* trigonal tantalum molybdenum nitride (TaMoN2) (P3m1, #156): PET-OMAD-S (machine-learned potential) volume of the unit cell 97.90 Å³, number of atoms in the cell 8
* trigonal InGa2SbAs2 (P3m1, #156): PBE volume of the unit cell 166.8 Å³, number of atoms in the cell 6
* cubic potassium niobium oxide: PET-OMAD-S (machine-learned potential) volume of the unit cell (Z = 1) 63.43 Å³
* V2SnC MAX phase (P63/mmc): r2SCAN volume of the unit cell 108.2 Å³, number of formula units Z 2, volume per atom 13.52 Å³
* LuGaB2O6 (R-3): r2SCAN volume of the unit cell (hexagonal axes) 297.4 Å³, number of formula units Z 3
* monoclinic La16FeO16Se3S8 (Cm, #8): r2SCAN volume of the unit cell 1821 Å³, number of formula units Z 2
* rhombohedral Mg2PdCuSnSb (R3m, #160): r2SCAN+rVV10 volume of the unit cell (hexagonal axes, Z = 3) 360.2 Å³, volume per atom 20.01 Å³
* monoclinic KMo2(PO4)3 (C2, #5): r2SCAN+U volume of the unit cell (Z = 4) 1001 Å³, volume per atom 13.90 Å³